At the r2SCAN level, Sr2Ru2NiIrAs4 (space group C222) (-3.6% biaxial (010) strain at constant perpendicular cell length) shows a calculated Eg of 0.0 eV.
At the HSEsol level, BiSbClF7 (space group P-1) shows a calculated Eg of 5.3 eV.
When BaAl2S4 (cubic, Pa-3) is measured, the band gap is 4.1 eV. At the PBEsol level, BaAl2S4 (space group I422) shows a calculated Eg of 3.8 eV.
According to HSE06, Cs3Er(AsO4)2 (space group P-3m1) (remark: 4f levels left out) has a calculated Eg of 5.9 eV.
According to r2SCAN, HfTa2Pd9 (space group I4/mmm) has a calculated Eg of 0.0 eV.
According to HSE06, CuTe2Se2 (space group C2/c) has a calculated Eg of 0.0 eV.
According to r2SCANh, beta-sodium disulfide (space group P63/mmc) has a calculated Eg of 2.3 eV.
According to HSE06, Cu2TlAlSe3S (space group P1) has a calculated Eg of 1.0 eV.
According to HSE06, RbGaTe2 (space group I4/mcm) has a calculated Eg of 1.5 eV.
At the LDA level, SrLa2SnO6 (space group R3) (in the CaLa2SnO6 lattice) shows a calculated Eg of 3.9 eV.
According to HSE06, V2WGe2Si4 (space group C222) has a calculated Eg of 0.0 eV.
At the r2SCAN level, Magnéli phase V9O17 shows a calculated Eg of 0.0 eV.
At the r2SCAN level, Ho3FeB7 (space group Cmcm) (remark: 4f levels left out) shows a calculated Eg of 0.0 eV.
According to HSE06, RbKIn2Cl4 (space group P2/m) has a calculated Eg of 3.5 eV.
According to r2SCAN, Hg2STe (space group Pmn21) (at 1.5 GPa) has a calculated Eg of 0.0 eV.
According to DD-RSH-CAM, α-Bi2SeO5 (space group Aem2) (+1.8% shear deformation between [001] and [100]) has a calculated Eg of 5.0 eV.
At the HSE06 level, Tl3TbBi2S6 (space group C2/m) (remark: 4f levels left out) shows a calculated Eg of 1.5 eV.
At the HSE06 level, Cs2NaGaBr6 (space group Fm-3m) (in the Cs2NaInBr6 lattice) shows a calculated Eg of 2.7 eV.
According to r2SCAN, Ba2GaSbO6 (space group Fm-3m) has a calculated Eg of 1.1 eV.
At the HSE06 level, Sr2GaSnN (space group P21/m) shows a calculated Eg of 0.0 eV.
At the HSE06 level, Y2ScIrAl3Sn2 (space group Amm2) (on the lattice of Y2ScIrGa3Sn2) shows a calculated Eg of 0.0 eV.
At the r2SCAN level, Sr2Ir3PtSb4 (space group P-4m2) shows a calculated Eg of 0.0 eV.
According to HSE06, palladium metaarsenate (space group P-31m) has a calculated Eg of 3.5 eV.
At the PBEsol level, HfZr2RuN4 (space group I4/mmm) shows a calculated Eg of 0.0 eV.
At the HSE06 level, Ta2ZrSi3C6 (space group P3m1) shows a calculated Eg of 0.0 eV.
According to r2SCAN, barium bismuthate (space group R-3) has a calculated Eg of 0.0 eV.
At the HSE06 level, the Ir2CuO6(100) surface (space group P42/mnm) (slab thickness = 8.9 Å) shows a calculated Eg of 0.0 eV.
At the r2SCAN level, CsSrH3 (space group Pm-3m) (uniaxial strain ∥ [001]: -1%) shows a calculated Eg of 3.2 eV.
According to HSE06, NiCoCrO4 (space group P4122) has a calculated Eg of 1.7 eV.
According to PBEsol, Ti13Nb4O4N15 (space group P-3m1) has a calculated Eg of 0.0 eV.
According to HSE06, Au6SnGe2 (space group C2/m) has a calculated Eg of 0.0 eV.
At the GW (G₀W₀@PBE) level, Ca2PbBr6 (space group C2/m) shows a calculated Eg of 5.0 eV.